First-principles data

Compound & Space group & Theory & Remark & Result & experiment \\
\hline
2H-niobium diselenide & - & r2SCAN+rVV10 & - & bulk modulus 45 GPa & bulk modulus = 41 GPa \\
ScGa & I41/amd & r2SCAN & - & interband ε2 (3 eV) 10; interband ε2 (5 eV) 11 & - \\
SnPd$_5$Mg$_4$ & #123 & r2SCAN & - & reflectance (450 nm) 41 %; reflectance (550 nm) 64 %; reflectance (633 nm) 72 %; reflectance (650 nm) 75 % & - \\
a-Al$_{0.9}$Ba$_{0.1}$O$_{1.05}$N$_{0.26}$/4H-SiC heterojunction & - & r2SCAN with hybrid band edges & a learned potential made the glass; this method failed a lab check: barrier for electrons & electron barrier 0.718 eV & - \\